Calculated properties

Crystal  Space group  Functional  Remark  Result
Fe<sub>3</sub>GeAl<sub>2</sub>  No. 123  r2SCAN  doubtful: it relaxed to a cell whose proportions differ from the given one's by over 8%  conventional cell volume 76.30 Å³; number of atoms in the cell 6
AlGaSe<sub>2</sub>  No. 187  PET-OMAD-S+D3(BJ) (machine-learned potential)  -  conventional cell volume 184.5 Å³; number of formula units Z 2; volume per atom 23.06 Å³
rutile tin dioxide  -  vdW-DF-cx  -  volume of the conventional unit cell (Z = 2) 76.15 Å³
SnCaNaK  No. 216  r2SCAN  -  unit cell volume 489.9 Å³; number of atoms in the cell 16
Co<sub>5</sub>MnPdFe<sub>2</sub>  No. 8  PET-OMat-S (machine-learned potential)  -  unit-cell volume (18 atoms) 197.2 Å³
FePt2Ni2  R3m  PET-OMat-S (machine-learned potential)  -  cell volume (hexagonal axes) 198.3 Å³; number of atoms in the cell 15
Al<sub>5</sub>SbAs<sub>4</sub>  No. 160  GFN1-xTB (tight binding)  -  cell volume (hexagonal axes, 30 atoms) 671.7 Å³
SiO2  Fd-3m  PET-MAD-S 1.6 (machine-learned potential)  -  conventional cell volume 405.5 Å³; number of formula units Z 8; volume per atom 16.89 Å³